DFT-r2SCAN run on Mg2InGa6 [Immm] finished: average partial charge on magnesium by Bader partitioning = 1.57 e, average partial charge on indium by Bader partitioning = 0.32 e, average partial charge on gallium by Bader partitioning = -0.58 e
WC run on B2 CoGa [Pm-3m], +2% uniaxial strain along [001] (remark: doubtful: the average over energy may be far from the value at the Fermi level itself, and can even change the other way) finished: DOS within ~0.2 eV of E_F = 0.617 states/eV per atom, mean Fermi velocity ⟨v_F⟩ = 2.854 10⁵ m/s
DFT-r2SCAN run on SrNiIn4 [Cmcm] finished: ω_max = 204 cm-1, arithmetic mean of the phonon frequencies = 108 cm-1, Debye temperature from the first moment of the phonon density of states = 208 K, largest gap in the vibrational density of states (VDOS) = 0 cm-1, zero-point energy = 20.2 meV atom⁻¹, specific heat capacity at constant volume c_V (T = 298 K) = 0.241 kJ/(kg K)
DFT-r2SCAN run on RuNiMg₂Ge₂ [Ibam], Ru-99 Mossbauer data finished: ruthenium isomer shift referenced to metallic ruthenium = -0.39 mm/s, quadrupolar coupling constant at the Ru nucleus = -0.53 mm/s, zz component of the Ru electric-field-gradient tensor in its principal axis system = -6.80 ×10²¹ V/m², EFG asymmetry (Ru) = 0.73
DFT-r2SCAN run on Hf3Mn8Al [P3m1] finished: modulus of the Hf atomic spin moment with SO coupling = 0.19 μ_B
DFT-r2SCAN run on CrGaPdO₆ [P4₂nm], calculated at 600 K finished: median mean free path of heat-carrying phonons = 27 nm, median phonon group velocity (heat-carrying modes) = 4.3 km s⁻¹, thermal-conductivity-weighted median phonon lifetime = 6.0 ps
DFT-r2SCAN run on VNi14Ge [P4/mmm] finished: shortest Ni–Ni distance = 2.46 Å, shortest Ni–Ge distance = 2.48 Å, shortest V–Ni distance = 2.48 Å
r2SCAN+rVV10 run on glassy Hf₁₇.₇Si₁₅.₇O₆₆.₇ (remark: a learned potential made the glass) finished: harmonic specific heat at 100 K = 0.146 kJ/(kg K), harmonic specific heat at 150 K = 0.219 kJ/(kg K), harmonic specific heat at 200 K = 0.279 kJ/(kg K), harmonic specific heat at 250 K = 0.326 kJ/(kg K), harmonic specific heat at room temperature = 0.363 kJ/(kg K), harmonic specific heat at 400 K = 0.416 kJ/(kg K)
r2SCAN+rVV10 run on lead iodate [Pbcn] finished: O 2p orbital occupancy per atom = 4.9, occupied O 2p band center relative to the valence band maximum = -2.50 eV
r2SCAN+D3(BJ) run on ordered SnS₀.₂Se₁.₈ [P3m1] finished: ρ = 5.699 g/cm³, mean distance to the closest neighbouring atom = 2.694 Å, unit-cell parameter a = 3.808 Å, lattice constant c = 31.00 Å, average Sn-site bond length (6 nearest neighbors) = 2.697 Å
DFT-r2SCAN run on InV₂TaC₂ [P6₃/mmc] finished: G = 126 GPa, Young's modulus E = 307 GPa, Poisson's ratio = 0.22, ρ = 9.19 g/cm³, K = 181 GPa, A_U = 0.07
DFT-r2SCAN run on CdCu₂Nd₂ [Cmmm] finished: CIE 1976 lightness = 78, a* = 2, b* coordinate in CIELAB colour space = 10, chroma (C*_ab) = 11
r2SCAN+U run on Ba2GdMoO6 [C2/m] finished: K/μ = 2.16, speed of longitudinal sound waves = 5.75 km s⁻¹, transverse wave speed c_T = 3.08 km s⁻¹, mean sound velocity v_m = 3.44 km s⁻¹, θ_Debye = 414 K, minimal lattice thermal conductivity (k_min) = 1.1 W/mK
MS0 run on cobalt pyrophosphate [C2/m] finished: maximum site-projected spin moment = 2.760 μ_B
DFT-r2SCAN run on GaZnEu₂ [Fm3̄m] finished: position of the reflectivity dip = 680 nm, reflectance at the dip minimum = 50 %
DFT-r2SCAN run on Cu₃Pd₄As [I4/mmm] finished: shortest Pd–Cu distance = 2.60 Å, shortest Pd–As distance = 2.61 Å